Calculated properties

compound	space group	theory	remark	magnetic moment per formula unit [μB]
Co4Cu	I4/m	DFT (PBEsol)	-	6.42
ReF6 (rhenium(VI) fluoride)	R-3	DFT-LDA	another spin order may be lower	1.00
RhSeBr	P6_3mc	optB86b-vdW	-	0.00
CoIn2Te4	C2	HSE06 hybrid DFT	another spin order may be lower	3.00
Cu2ZnO4	Fd-3m	r2SCAN meta-GGA	-	4.00
VMnFeGa	F-43m	r2SCAN meta-GGA	doubtful	4.36
WVS3Te	P3m1	DFT-LDA	-	0.00
K3FeO3	C2/m	r2SCAN+rVV10	-	0.00
Na3MnTlIn	C222_1	DFT (PBE)	-	0.00
SrAcAlTiO6	R3m	HSE06 hybrid DFT	-	0.00
Ca3Bi4	I-43d	r2SCAN+rVV10	-	0.00
Mn3V2PtC2	Cm	AM05	doubtful; another spin order may be lower	4.03
Pt2Al3Si	Pn-3m	r2SCAN meta-GGA	-	0.00
Sr2VO4F	Pna2_1	r2SCAN meta-GGA	-	0.00
Ga8Si	Pmna	r2SCAN meta-GGA	-	0.00
Hg5TeSe4	I-4	r2SCAN+rVV10	-	0.00
CsBa2PtAg5	P-6m2	r2SCAN meta-GGA	-	0.00
2H-LiNbS2	P6_3/mmc	r2SCANh	-	0.00
ThGeO4 (thorium orthogermanate)	I4_1/a	DFT (PBE)	-	0.00
MnH3C7O3	P-1	r2SCAN+rVV10	-	0.00
TiP (titanium monophosphide)	I4_1md	r2SCAN+rVV10	the magnetic order is undecided	0.7
CsRbNi2F6	Fm-3m	r2SCAN+U	-	0.00
KNaSe	P4/nmm	r2SCAN+rVV10	-	0.00
CaLaCoO4	I4mm	r2SCAN+U	-	0.00